## melt-quenched amorphous Ga14Ge37Te49
r2SCAN with HSE06's shift results
remark: a learned potential made the glass
refractive index at 1550 nm: 4.205

## MgP2 [P4_32_12, No. 96]
r2SCAN+SOC results
undoped carriers of each sign (900 K): 1.2e+16 per cm³

## K2NaInSb2 [Cmce, No. 64]
r2SCAN+rVV10 results
quadrupole coupling size (In): 20.4 MHz
highest NQR line (In): 3.38 MHz

## MoCu [Pmma, No. 51]
MACE-MPA-0 (machine-learned potential) results
remark: without LO-TO splitting
highest zone-center phonon frequency: 207 cm⁻¹

## SrSnV2O8 [C2/c, No. 15], point defect Sn_{V}
r2SCAN with HSE06 band edges results
zero phonon line (electron capture at charge 0): 3.08 eV
relaxation energy (electron capture at charge 0): 1.20 eV
mean phonon energy (electron capture at charge 0): 57 meV
classical barrier to nonradiative capture (electron capture at charge 0): 0.73 eV
emission peak if radiative (electron capture at charge 0): 1.88 eV
emission width at 300 K (electron capture at charge 0): 0.69 eV

## GeSe2 [Fdd2], V on Ge's site, site 16b at 0.12 0.14 -0.02
HSE06 results
transition level above valence band (+1/0): 0.22 eV
transition level below conduction band (+1/0): 2.26 eV
transition level above valence band (0/-1): 1.32 eV
transition level below conduction band (0/-1): 1.17 eV

## Cu2NbAs2 [P-3m1, No. 164]
HSE12s results
lowest optical phonon at the zone centre (negative if imaginary): 105.7 cm⁻¹

## CsSnBrCl2 [I4/mcm]
r2SCAN+rVV10 results
formation energy: -1.59 eV per atom

## K3AgNp2O9 [P-3m1, No. 164]
r2SCAN results
distance to the next valence band: 0.00 eV

## Ta10MoW [C2/m, No. 12], -0.75% (001) biaxial strain
PBEsol results
remark: without LO-TO splitting
highest zone-center phonon frequency: 204 cm⁻¹

## FeGaIrO6 [P-31c]
r2SCAN+U results
rms displacement along one axis at 0 K (Fe): 0.041 Å
rms displacement along one axis at 0 K (Ga): 0.037 Å
rms displacement along one axis at 0 K (Ir): 0.025 Å
rms displacement along one axis at 0 K (O): 0.052 Å

## K3AgAl4O8 [P21/c]
r2SCAN+rVV10 results
volume: 13.6 Å³ per atom

## Pt8Cu [I4/mmm, No. 139]
PET-OMat-S (machine-learned potential) results
volume: 15.2 Å³ per atom

## FeRh6Al [C2/m]
r2SCAN results
electrons per atom (filled shells, Fe 3d): 6.4
band centre from the Fermi level (filled shells, Fe 3d): -3.68 eV
electrons per atom (filled shells, Rh 4d): 8.3
band centre from the Fermi level (filled shells, Rh 4d): -3.03 eV
electrons per atom (filled shells, Al 3p): 2.1
band centre from the Fermi level (filled shells, Al 3p): -4.09 eV

## ScSi2 [Cmmm, No. 65]
r2SCAN, from the optical spectrum results
plasma energy of the free electrons: 3.30 eV

## orthorhombic Fe3B
r2SCAN results
nearest neighbours (Fe–B): 2.08 Å